First-principles data

monoclinic MnH4P2O6 in #15 was studied in r2SCAN+U+rVV10, where its E_exf equals 12.5 meV/Å².
TaRhS4 in Pmn21 was studied in r2SCAN+rVV10, where its E_exf equals 21.1 meV/Å², its E_exfoliation equals 69 meV per atom and its monolayer ionization energy equals 6.18 eV.
Within r2SCAN+rVV10, orthorhombic GaOCl in #59 is found to have an E_exf of 14.8 meV/Å², an E_exfoliation of 30 meV per atom, a monolayer ionization energy of 8.31 eV and a single-layer electron affinity of 3.52 eV.
Within r2SCAN+rVV10, Cu2RuO5 in P4mm is found to have an E_exf of 9.4 meV/Å², an E_exfoliation of 34 meV per atom, an exfoliation energy for a more favorable stacking order of 11.6 meV/Å² and a vacuum level shift ΔE_vac across the layer of 0.87 eV.
Within r2SCAN+U+rVV10, triclinic Co(PF6)2 in #2 is found to have an E_exf of 14.7 meV/Å², an E_exfoliation of 21 meV per atom, a monolayer ionization energy of 9.82 eV and a single-layer electron affinity of 5.69 eV.
Within r2SCAN+rVV10, Ni2MnSe3 in P21/m is found to have an E_exf of 24.1 meV/Å², an E_exfoliation of 76 meV per atom, a single-layer electronic density of states at the Fermi energy of 0.58 per eV per atom, a monolayer work function of 5.11 eV and a net magnetisation M of the isolated layer of 1.43 μB per formula unit.
Within r2SCAN+rVV10, monoclinic C14H8Cl4K2O5 in #15 is found to have an E_exf of 16.4 meV/Å², an E_exfoliation of 13 meV per atom, a monolayer ionization energy of 6.49 eV and a single-layer electron affinity of 2.57 eV.
Within r2SCAN+rVV10, SnGe6Te8 in R-3 is found to have an E_exf of 19.2 meV/Å², an E_exfoliation of 105 meV per atom and a monolayer ionization energy of 5.20 eV.
Within r2SCAN+rVV10, monoclinic Mn2TeSe3 in #6 is found to have an E_exf of 22.7 meV/Å², an E_exfoliation of 88 meV per atom, a single-layer electronic density of states at the Fermi energy of 0.33 per eV per atom, a vacuum level shift ΔE_vac across the layer of 0.44 eV and a net magnetisation M of the isolated layer of 6.04 μB per formula unit.
Within r2SCAN+rVV10, rhombohedral PaHCl2 in #160 is found to have an E_exf of 14.3 meV/Å², an E_exfoliation of 45 meV per atom, a monolayer work function of 3.73 eV and a net magnetisation M of the isolated layer of 2 μB per formula unit.
Within r2SCAN+rVV10, PtSeO3 in C2/m is found to have an E_exf of 26.1 meV/Å², an E_exfoliation of 62 meV per atom, a monolayer ionization energy of 4.01 eV and a single-layer electron affinity of 3.55 eV.